formula & case & theory & metastable (0/+) defect level above the top of the valence band [eV] & metastable acceptor ionization energy (-/0) [eV] \\
\hline
m-HfO2 & copper interstitial (Cu_i) & PBE0 & 5.40 & 5.10 \\